DFT results

[DFT-r2SCAN] WCo3 in Pmmn, No. 59: phonon cutoff frequency = 311 cm⁻¹, average phonon frequency ⟨ω⟩ = 200 cm⁻¹, Debye temperature from the mean lattice vibrational frequency = 383 K, maximum phonon gap width Δω_max = 9 cm⁻¹, E_ZPE = 37.1 meV atom⁻¹, c_V(298 K) = 0.255 J/(g K)
[DFT-r2SCAN] Sc2CrTeO8 in Cmmm, No. 65: phonon cutoff frequency = 825 cm⁻¹, ω_LO,max at Γ = 809 cm⁻¹, average phonon frequency ⟨ω⟩ = 394 cm⁻¹, Debye temperature from the mean lattice vibrational frequency = 755 K, maximum phonon gap width Δω_max = 0 cm⁻¹, E_ZPE = 73.2 meV atom⁻¹
[DFT-r2SCAN] Ca3AgO4 in Pm-3m, No. 221 (remark: has imaginary modes; may be too low, without LO-TO splitting): phonon cutoff frequency = 494 cm⁻¹
[DFT-r2SCAN] D022 NbAl3 (remark: may be too low, without LO-TO splitting): phonon cutoff frequency = 400 cm⁻¹
[DFT-r2SCAN] Ca2TeO5 in C2/c: phonon cutoff frequency = 771 cm⁻¹, ω_LO,max at Γ = 771 cm⁻¹, average phonon frequency ⟨ω⟩ = 363 cm⁻¹, Debye temperature from the mean lattice vibrational frequency = 695 K, maximum phonon gap width Δω_max = 28 cm⁻¹, E_ZPE = 67.4 meV atom⁻¹
[DFT-r2SCAN] Sr2ZrO4 in Pbam, No. 55: phonon cutoff frequency = 631 cm⁻¹, average phonon frequency ⟨ω⟩ = 293 cm⁻¹, Debye temperature from the mean lattice vibrational frequency = 563 K, maximum phonon gap width Δω_max = 0 cm⁻¹, E_ZPE = 54.6 meV atom⁻¹, c_V(298 K) = 0.438 J/(g K)
[r2SCAN+rVV10] MnPt3Se8 in R-3m, No. 166 (remark: may be too low, without LO-TO splitting): phonon cutoff frequency = 275 cm⁻¹
[DFT-r2SCAN] Mg3RuO6 in R-3, No. 148 (remark: may be too low, without LO-TO splitting): phonon cutoff frequency = 763 cm⁻¹
[DFT-r2SCAN] GaSnO(BO3) in Pnma, No. 62: phonon cutoff frequency = 1347 cm⁻¹, average phonon frequency ⟨ω⟩ = 467 cm⁻¹, Debye temperature from the mean lattice vibrational frequency = 896 K, maximum phonon gap width Δω_max = 258 cm⁻¹, E_ZPE = 86.9 meV atom⁻¹, c_V(298 K) = 0.449 J/(g K)
[r2SCAN+U] Fe2O2(TeO3) in P21/c, No. 14: phonon cutoff frequency = 777 cm⁻¹, average phonon frequency ⟨ω⟩ = 351 cm⁻¹, Debye temperature from the mean lattice vibrational frequency = 673 K, maximum phonon gap width Δω_max = 0 cm⁻¹, E_ZPE = 65.3 meV atom⁻¹, c_V(298 K) = 0.483 J/(g K)
[DFT-r2SCAN] Er2Sn2O7 in Fd-3m, No. 227: phonon cutoff frequency = 779 cm⁻¹, average phonon frequency ⟨ω⟩ = 345 cm⁻¹, Debye temperature from the mean lattice vibrational frequency = 662 K, maximum phonon gap width Δω_max = 18 cm⁻¹, E_ZPE = 64.1 meV atom⁻¹, c_V(298 K) = 0.311 J/(g K)
[DFT-r2SCAN] RbZnBP2O8 in P-1, No. 2: phonon cutoff frequency = 1233 cm⁻¹, ω_LO,max at Γ = 1233 cm⁻¹, average phonon frequency ⟨ω⟩ = 520 cm⁻¹, Debye temperature from the mean lattice vibrational frequency = 998 K, maximum phonon gap width Δω_max = 134 cm⁻¹, E_ZPE = 96.7 meV atom⁻¹
[DFT-r2SCAN] ThOs2Si2 in I4/mmm, No. 139: phonon cutoff frequency = 412 cm⁻¹, average phonon frequency ⟨ω⟩ = 218 cm⁻¹, Debye temperature from the mean lattice vibrational frequency = 418 K, maximum phonon gap width Δω_max = 147 cm⁻¹, E_ZPE = 40.5 meV atom⁻¹, c_V(298 K) = 0.166 J/(g K)